Calculated properties

With DFT-r2SCAN, we obtain for LiCu₃TiSe₄ (P4̄3m, No. 215) an effective mass of electrons of 1.46 m0. With r2SCAN+rVV10, we obtain for Rb2PbI2Br2 (I4/mmm) an effective mass of electrons of 0.32 m0. Calculations on Cs₂ThSe₃ (C2/m, No. 12) with r2SCAN+rVV10 yield an effective mass of electrons of 1.10 m0. With r2SCAN+rVV10, we obtain for Al₄Sb₃As (P4̄3m, No. 215) an effective mass of electrons of 0.20 m0. Calculations on yavapaiite-type BaGe(PO4)2 (C2/m) with DFT-r2SCAN yield an effective mass of electrons of 0.65 m0. Calculations on C₁₀H₅Cl₂NO₂ (P1̄, No. 2) (pressurized to 1 GPa) with r2SCAN+D3(BJ) (remark: doubtful) yield an effective mass of electrons of 4.88 m0. Calculations on Cs₂TlTiCl₆ (P1̄, No. 2) with r2SCAN+U+rVV10 yield an effective mass of electrons of 5.40 m0. With HSE06+D3, we obtain for BeS (P3̄m1, No. 164) an effective mass of electrons of 0.53 m0. Calculations on C₃H₃KO₃ (P2₁/c, No. 14) with r2SCAN+rVV10 yield an effective mass of electrons of 4.10 m0. Calculations on K₂NpO₄(O₂) (C2/m, No. 12) with DFT-r2SCAN yield an effective mass of electrons of 27.00 m0. Calculations on BaAsS₃ (P2₁/c, No. 14) with r2SCAN+rVV10 yield an effective mass of electrons of 2.70 m0. With r2SCAN+SOC, we obtain for Fr₂CdH₄ (I4/mmm, No. 139) an effective mass of electrons of 0.32 m0.